HSE06 hybrid DFT run on Ag4Mg2InGa intermetallic (No. 123) finished: cell volume V (8 atoms) = 145.4 Å³, volume per atom = 18.17 Å³
r2SCAN meta-GGA run on ordered In0.75Ga0.25Sb (No. 160) finished: unit cell volume (hexagonal axes) = 807.9 Å³, number of atoms in the cell = 24
r2SCAN meta-GGA run on CsAuHg intermetallic (No. 62) finished: volume of the unit cell = 394.3 Å³, number of formula units Z = 4
r2SCAN meta-GGA run on Rh4Ge3As (No. 6) finished: unit-cell volume = 121.8 Å³, number of formula units Z = 1
PET-OMAD-S (machine-learned potential) run on Mg4SnSi3N8 (No. 160) finished: unit cell volume (hexagonal axes) = 557.5 Å³, number of formula units Z = 3
DFT (PBEsol) run on niobium tungsten carbide NbW2C3 (No. 187) finished: unit cell volume = 62.52 Å³, number of formula units Z = 1
r2SCAN meta-GGA run on rubidium mercury rhodium fluoride RbHgRhF6 (No. 149) finished: unit cell volume = 170.1 Å³, number of formula units Z = 1
r2SCAN+rVV10 run on strontium bismuth hydride Sr2BiH (No. 123) finished: unit-cell volume = 123.8 Å³, number of atoms in the cell = 4, volume per atom = 30.95 Å³